At the r2SCAN+U level, ZnMnCr2O6 in R3 shows a vibrational free energy (50 K) of 75 meV/atom, a vibrational free energy (100 K) of 74 meV/atom, a vibrational free energy (200 K) of 69 meV/atom, a vibrational free energy (298 K) of 57 meV/atom, a vibrational free energy (600 K) of -15 meV/atom and a vibrational free energy (1000 K) of -164 meV/atom. At the r²SCAN level, reidite-type hafnium silicate shows a vibrational free energy (50 K) of 89 meV/atom, a vibrational free energy (100 K) of 88 meV/atom, a vibrational free energy (200 K) of 82 meV/atom, a vibrational free energy (298 K) of 71 meV/atom, a vibrational free energy (600 K) of 4 meV/atom and a vibrational free energy (1000 K) of -136 meV/atom. At the r²SCAN level, TlSrF5 in C2/c shows a vibrational free energy (50 K) of 42 meV/atom, a vibrational free energy (100 K) of 39 meV/atom, a vibrational free energy (200 K) of 25 meV/atom, a vibrational free energy (298 K) of 1 meV/atom, a vibrational free energy (600 K) of -114 meV/atom and a vibrational free energy (1000 K) of -325 meV/atom. According to r²SCAN, L12 Pd3Sn in Pm-3m has a vibrational free energy (50 K) of 23 meV/atom, a vibrational free energy (100 K) of 17 meV/atom, a vibrational free energy (200 K) of -7 meV/atom, a vibrational free energy (298 K) of -43 meV/atom, a vibrational free energy (600 K) of -196 meV/atom and a vibrational free energy (1000 K) of -460 meV/atom. At the r²SCAN level, tetragonal barium tungstate (BaWO4) in I41/amd shows a vibrational free energy (50 K) of 62 meV/atom, a vibrational free energy (100 K) of 58 meV/atom, a vibrational free energy (200 K) of 42 meV/atom, a vibrational free energy (298 K) of 17 meV/atom, a vibrational free energy (600 K) of -94 meV/atom and a vibrational free energy (1000 K) of -297 meV/atom. At the r²SCAN level, hexagonal MnY4OSe6 in P63mc shows a vibrational free energy (50 K) of 28 meV/atom, a vibrational free energy (100 K) of 23 meV/atom, a vibrational free energy (200 K) of 2 meV/atom, a vibrational free energy (298 K) of -31 meV/atom, a vibrational free energy (600 K) of -174 meV/atom and a vibrational free energy (1000 K) of -424 meV/atom. According to r²SCAN, monoclinic barium metasilicate (BaSiO3) in C2/c has a vibrational free energy (50 K) of 77 meV/atom, a vibrational free energy (100 K) of 75 meV/atom, a vibrational free energy (200 K) of 65 meV/atom, a vibrational free energy (298 K) of 47 meV/atom, a vibrational free energy (600 K) of -42 meV/atom and a vibrational free energy (1000 K) of -212 meV/atom. According to r²SCAN, monoclinic AgSeO4 in C2/c has a vibrational free energy (50 K) of 67 meV/atom, a vibrational free energy (100 K) of 64 meV/atom, a vibrational free energy (200 K) of 51 meV/atom, a vibrational free energy (298 K) of 30 meV/atom, a vibrational free energy (600 K) of -69 meV/atom and a vibrational free energy (1000 K) of -255 meV/atom. According to r²SCAN, trigonal neodymium oxyselenide (Nd2O2Se) in P-3m1 has a vibrational free energy (50 K) of 44 meV/atom, a vibrational free energy (100 K) of 41 meV/atom, a vibrational free energy (200 K) of 26 meV/atom, a vibrational free energy (298 K) of 2 meV/atom, a vibrational free energy (600 K) of -112 meV/atom and a vibrational free energy (1000 K) of -322 meV/atom. At the r²SCAN level, Ba(BrO3)2 in C2/c shows a vibrational free energy (50 K) of 61 meV/atom, a vibrational free energy (100 K) of 58 meV/atom, a vibrational free energy (200 K) of 43 meV/atom, a vibrational free energy (298 K) of 19 meV/atom, a vibrational free energy (600 K) of -89 meV/atom and a vibrational free energy (1000 K) of -287 meV/atom. At the r²SCAN level, M'-type lutetium tantalate shows a vibrational free energy (50 K) of 67 meV/atom, a vibrational free energy (100 K) of 65 meV/atom, a vibrational free energy (200 K) of 55 meV/atom, a vibrational free energy (298 K) of 38 meV/atom, a vibrational free energy (600 K) of -52 meV/atom and a vibrational free energy (1000 K) of -225 meV/atom.